First-principles data

r2SCAN with spin–orbit coupling predicts that electron carriers in triclinic C<sub>4</sub>H<sub>5</sub>ON<sub>2</sub>I in P-1 has a thermopower at 900 K for a doping level of 1e+18 cm⁻³ of -761 uV/K, a thermopower at 900 K for a doping level of 1e+19 cm⁻³ of -563 uV/K, a thermopower at 900 K for a doping level of 1e+20 cm⁻³ of -364 uV/K and a thermopower at 900 K for a doping level of 1e+21 cm⁻³ of -166 uV/K.